Q: What does r²SCAN+rVV10 give for Ca2LaCu4 (space group R-3m, rhombohedral)?
A: The cell volume V (hexagonal axes, 21 atoms) is 499.2 Å³.

Task: estimate the PET-OMAD-S (machine-learned potential) result for TiHf (space group Pmm2, orthorhombic).
Answer: volume of the unit cell 114.8 Å³ and number of formula units Z 3

Task: estimate the PBEsol result for L10 VRh.
Answer: unit-cell volume 26.37 Å³ and number of formula units Z 1

Q: What does HSE06 give for Sr2FeRuO6 (space group Fm-3m, cubic)?
A: The unit cell volume (Z = 4) is 481.6 Å³ and the volume per atom is 12.04 Å³.

Q: What does r2SCAN give for CaIn2GaAl (space group I-4m2, tetragonal)?
A: The volume of the conventional unit cell (Z = 2) is 243.7 Å³.

Task: estimate the SevenNet-l3i5 (machine-learned potential) result for CdHg2Zn2Te5 (space group R3m, rhombohedral).
Answer: unit cell volume (hexagonal axes, 60 atoms) 2027 Å³

Task: estimate the r²SCAN+rVV10 result for cubic perovskite RbCaH3.
Answer: conventional cell volume 90.60 Å³, number of formula units Z 1 and volume per atom 18.12 Å³

Task: estimate the HSE06+D3 result for ScGeSe3 (space group R-3).
Answer: cell volume V (hexagonal axes) 703.8 Å³ and number of formula units Z 6

Q: What does PBE give for Sr2ZrMnO6 (space group P4/mmm, tetragonal) (remark: not the ground state)?
A: The volume of the conventional unit cell (10 atoms) is 130.6 Å³ and the volume per atom is 13.06 Å³.

Q: What does r2SCAN give for Li3AlGeO5 (space group C2/c, monoclinic)?
A: The cell volume V (40 atoms) is 322.0 Å³.

Task: estimate the rev-vdW-DF2 result for Na2ReNCl4 (space group P4mm, tetragonal).
Answer: conventional cell volume 180.8 Å³, number of atoms in the cell 8 and volume per atom 22.60 Å³

Task: estimate the PBE result for HfTiSi4 (space group Amm2, orthorhombic).
Answer: cell volume 184.5 Å³ and number of atoms in the cell 12

Task: estimate the r2SCAN result for BaAl4Sb2O12 (space group I4/m, tetragonal).
Answer: cell volume V 857.3 Å³, number of atoms in the cell 76 and volume per atom 11.28 Å³

Task: estimate the r²SCAN+SOC result for CuAu2AsS4 (space group I-42m, tetragonal).
Answer: volume of the conventional unit cell (16 atoms) 330.0 Å³

Task: estimate the PBEsol result for ErHf (space group P-6m2, hexagonal).
Answer: volume of the unit cell (2 atoms) 48.29 Å³

Task: estimate the r²SCAN+U+rVV10 result for TiOCl (space group Pmmn, orthorhombic).
Answer: cell volume V 102.7 Å³, number of formula units Z 2 and volume per atom 17.12 Å³

Task: estimate the BEEF-vdW result for Sc2BN3 (space group C2/m, monoclinic).
Answer: cell volume V (24 atoms) 267.3 Å³

Task: estimate the MACE-MPA-0 (machine-learned potential) result for La6MnZnN2 (space group I4/mmm, tetragonal).
Answer: volume of the conventional unit cell 493.8 Å³ and number of atoms in the cell 20

Q: What does r2SCAN give for α-Sn (space group Fd-3m, cubic)?
A: The unit cell volume (8 atoms) is 283.3 Å³.

Task: estimate the PET-OMat-S (machine-learned potential) result for SiSn (space group P3m1, trigonal).
Answer: cell volume 166.7 Å³ and number of atoms in the cell 6

Task: estimate the PET-OMAD-S (machine-learned potential) result for AgSO4 (space group P-1, triclinic).
Answer: unit cell volume 168.0 Å³ and number of atoms in the cell 12

Q: What does PBEsol give for NaGaGeO4 (space group I-4, tetragonal)?
A: The cell volume is 200.6 Å³ and the number of formula units Z is 2.

Q: What does r2SCAN give for BaRh (space group Cmcm, orthorhombic)?
A: The conventional cell volume is 243.4 Å³ and the number of atoms in the cell is 8.

Q: What does r2SCAN give for Mg3Cu2Sn3 (space group P3m1)?
A: The unit cell volume is 172.2 Å³, the number of atoms in the cell is 8 and the volume per atom is 21.52 Å³.

Task: estimate the r2SCAN result for W2Al3Ge (space group P1, triclinic).
Answer: unit cell volume (Z = 3) 270.2 Å³ and volume per atom 15.01 Å³

Task: estimate the PET-OMat-S (machine-learned potential) result for Ti5MoC6 (space group C2/m).
Answer: unit-cell volume (24 atoms) 244.1 Å³

Task: estimate the r²SCAN+rVV10 result for CsLa2Ti6Bi10 (space group Fmmm).
Answer: cell volume V 2114 Å³ and number of atoms in the cell 76

Task: estimate the Stillinger-Weber (force field) result for Zn3CdSSe2Te (space group Pm).
Answer: cell volume V (8 atoms) 197.3 Å³

Task: estimate the r2SCAN result for Hf2Ta2CN3 (space group R-3m, rhombohedral).
Answer: cell volume V (hexagonal axes) 270.5 Å³ and number of formula units Z 3

Q: What does PBE give for ZrTa3Si2Ge2 (space group Fmmm)?
A: The unit cell volume is 543.3 Å³ and the number of formula units Z is 4.

Q: What does PBE give for LiRhPtBi (space group F-43m, cubic)?
A: The unit cell volume (Z = 4) is 272.3 Å³ and the volume per atom is 17.02 Å³.

Q: What does LDA give for SnSb2Te4 (space group R-3m, rhombohedral)?
A: The unit cell volume (hexagonal axes, 21 atoms) is 646.3 Å³.